Calculated properties

At the r2SCAN level, Bi₂GeO₅ [Cm] (remark: signs depend on the cell's orientation) shows an e11 component of the piezoelectric stress tensor of -1.41 C/m2, an e12 component of the piezoelectric stress tensor of -1.42 C/m2, an e13 component of the piezoelectric stress tensor of 0.71 C/m2, an e15 component of the piezoelectric stress tensor of -0.10 C/m2, an e24 component of the piezoelectric stress tensor of -1.60 C/m2 and an e26 component of the piezoelectric stress tensor of 0.67 C/m2. At the r2SCAN level, the palladium tin sulfide PdSnS [Pca2₁] (remark: signs depend on the cell's orientation) shows an e15 component of the piezoelectric stress tensor of -0.23 C/m2, an e24 component of the piezoelectric stress tensor of -0.18 C/m2, an e31 component of the piezoelectric stress tensor of -0.46 C/m2, an e32 component of the piezoelectric stress tensor of -0.20 C/m2 and an e33 component of the piezoelectric stress tensor of 0.31 C/m2. According to r2SCAN, the silver bismuth molybdenum oxide AgBiMo₂O₈ [I4̄] (remark: signs depend on the cell's orientation) has an e14 component of the piezoelectric stress tensor of -0.44 C/m2, an e15 component of the piezoelectric stress tensor of -0.06 C/m2, an e31 component of the piezoelectric stress tensor of 1.78 C/m2 and an e36 component of the piezoelectric stress tensor of 0.10 C/m2. According to r2SCAN+rVV10 and r2SCAN, pharmacolite (CaHAsO₄·2H₂O) (remark: signs depend on the cell's orientation) has an e31 component of the piezoelectric stress tensor of 0.04 C/m2, an e32 component of the piezoelectric stress tensor of -0.10 C/m2, an e33 component of the piezoelectric stress tensor of -0.32 C/m2 and an e35 component of the piezoelectric stress tensor of 0.16 C/m2.